Simulation summary

Compound & Space group & Theory & Result \\
\hline
SmTeI & Pmmn & PBE & unit-cell volume 275.8 Å³; number of formula units Z 2; volume per atom 45.96 Å³ \\
SrNb2Pt2 & I4/mmm & r2SCAN & volume of the conventional unit cell (10 atoms) 217.2 Å³ \\
ZrCuSiAs-type LaZnAsO & P4/nmm & optB88-vdW+U & unit cell volume (Z = 2) 152.9 Å³ \\
MgZnO2 & R-3m & r2SCAN & unit cell volume (hexagonal axes) 114.0 Å³; number of atoms in the cell 12 \\